Calculated properties

| crystal | symmetry | system | functional | formation energy per atom [eV atom⁻¹] | measured |
|---|---|---|---|---|---|
| orthorhombic SrRhCd₂ | Cmcm | - | r2SCAN meta-GGA | -0.35 | - |
| monoclinic NiPtSb | P2₁/m | - | r2SCAN meta-GGA | -0.23 | - |
| trigonal CdV₂O₆ | P3̄1m | - | GGA-PBEsol | -2.08 | - |
| orthorhombic ordered MoAs₀.₅P₀.₅ | Pmm2 | SL with (m, n) = (1, 1) | MACE-MPA-0 (machine-learned potential) | -0.44 | - |
| orthorhombic ZrTaNb₆ | Amm2 | - | MACE-MPA-0 (machine-learned potential) | 0.04 | - |
| In8Se3 | R-3m | - | r²SCAN+rVV10 | -0.30 | - |
| Na3V5O14 | P1 | - | r2SCAN meta-GGA | -2.47 | - |
| cubic Mg₂Si | Fm3̄m | - | r2SCAN meta-GGA | -0.20 | formation enthalpy -63.59 kJ/mol (cubic) |
| hexagonal CaYNi₈C₂ | P6/mmm | - | r2SCAN meta-GGA | -0.20 | - |
| V2CrGe | P42/mmc | - | r2SCAN meta-GGA | -0.29 | - |
| monoclinic CuTe₂Se₂ | C2/c | - | r²SCAN+rVV10 | -0.01 | - |
| Cu4Au3Al2 | P-1 | - | r2SCAN meta-GGA | -0.20 | - |